We ran HSE06 on CuPSe in C222_1 and found that its computed smallest direct band-gap energy Eg,dir is 1.11 eV.

When NaO4 in C2/m is calculated with r2SCAN, the highest magnetic moment on any atom is 0.42 μ_B, the magnetization is 0.00 T and the E(lowest non-FM order) − E(FM) is -19 meV per magnetic atom.

We ran HSE06 on VTlO2F2 in P2_1/m and found that its computed smallest direct band-gap energy Eg,dir is 3.24 eV.

When NaLi3I4 in Pmn21 is calculated with r²SCAN+rVV10 (remark: without LO-TO splitting), the highest phonon wavenumber at q = 0 (without LO–TO splitting) is 317 cm^-1.